Ho2CF2 in No. 164
functional: r²SCAN
frequency of the most intense IR-active phonon: 377 cm⁻¹
intensity of the strongest infrared line: 2324 km/mol
IR intensity summed over all modes: 5345 km/mol
highest longitudinal-optic (LO) polar mode frequency: 596 cm⁻¹

Ti6Fe5Ga in Immm
functional: r²SCAN
density of states at the Fermi level: 0.57 per eV per atom

NdEr3S6 in No. 11
functional: r²SCAN
elastic stiffness C11: 133 GPa
elastic stiffness C12: 39.4 GPa
elastic stiffness C13: 58.4 GPa
elastic stiffness C22: 141 GPa
elastic stiffness C23: 53.7 GPa
elastic stiffness C33: 145 GPa

Cu2Ag7 in C2/m
functional: r²SCAN
real relative permittivity (n² − k²) at 633 nm: -15
Im(ε) at 633 nm: 2.0

Zr2TiNi3PdAs4 in No. 6
functional: r²SCAN
4d-projected electron count per Pd site in the occupied bands: 9.1
normalized first moment of the occupied Pd 4d projected density of states about EF: -4.18 eV
4s-projected electron count per As site in the occupied bands: 1.6
normalized first moment of the occupied As 4s projected density of states about EF: -12.17 eV
4p-projected electron count per As site in the occupied bands: 3.8
normalized first moment of the occupied As 4p projected density of states about EF: -4.32 eV

B19 AuCd in No. 51
functional: r²SCAN
Drude plasma frequency: 8.67 eV
Fermi velocity vF (rms): 14.6 ×10⁵ m/s
ρ·λ: 9.80 ×10⁻¹⁶ Ω m²
plasma frequency along the direction where it is lowest: 8.36 eV
largest principal plasma frequency: 8.99 eV
ρ × λ (best axis): 9.16 ×10⁻¹⁶ Ω m²

AgBiCr2O8 in No. 82
functional: r²SCAN
4d-projected electron count per Ag site in the occupied bands: 9.8
occupied Ag 4d band center relative to the valence band maximum: -0.92 eV
6s-projected electron count per Bi site in the occupied bands: 1.8
occupied Bi 6s band center relative to the valence band maximum: -8.53 eV
6p-projected electron count per Bi site in the occupied bands: 1.1
occupied Bi 6p band center relative to the valence band maximum: -4.72 eV

KIBr2 in No. 166
functional: SCAN
electron effective mass m*: 0.73 m₀

LaSb3O9 in No. 63, (110) slab, half a plane of O termination above half a plane of Sb, half a plane of O and 2 O
functional: r²SCAN
E − E_VBM of occupied surface states: 0.65 eV
tensile surface stress τ averaged over in-plane directions: -0.3 N/m

Ga4SnO7 in No. 31, 300 K
functional: r²SCAN
lattice contribution to the thermal conductivity parallel to a: 3.2 W/m·K
b-axis lattice thermal conductivity: 3.7 W/m·K
κL,c: 4.1 W/m·K

Hg2CdSe3 in No. 44
functional: r²SCAN
modulus of elasticity in shear: 14 GPa
Young's modulus: 39 GPa

CaBi2O6 in No. 162
functional: r²SCAN
formation energy: -1.48 eV atom⁻¹